Calculated properties

Compound  Symmetry  Method  MAE per unit volume [MJ/m³]  E_MCA [meV per magnetic atom]
MnPt₇Sb₂  I4/mmm  r²SCAN+SOC  -2.53  -2.8
TaFeCoGa  F4̄3m  r²SCAN+SOC  -1.65  -0.27